Simulation summary

Formula & Space group & Method & Result \\
\hline
Cd$_5$ZnO$_6$ & P$\bar{3}$m1 & PBEsol & cell volume V (Z = 1) 150.2 Å³ \\
Cd$_3$HgS$_4$ & Pmn2$_1$ & PBEsol & cell volume V 397.7 Å³; number of formula units Z 2 \\